crystal, space group, method, remark, result
CsCrSnCl₆, P312, r²SCAN+U+rVV10, -, net moment 0.00 μB/formula unit
orthorhombic yttrium nickelate perovskite, -, r²SCAN, -, magnetic moment per formula unit 1.0 μB
CdPtSeO₆, P3̄1c, r²SCAN+rVV10, -, total spin moment per formula unit 0.00 μB
Lu₂Au₃, I4/mmm, r²SCAN, -, magnetic moment 0.00 μB/formula unit
TiCrC₂, Fd3̄m, r²SCAN, another spin order may be lower, magnetic moment per formula unit 1.70 μB
RhSbO₄, I4₁md, r²SCAN, -, total spin moment per formula unit 0.00 μB
Ni₃IrGa, P2₁/c, r²SCAN, -, magnetic moment 1.81 μB/formula unit
PbCuO2, Imma, r²SCAN+U, -, magnetic moment 0.00 μB per formula unit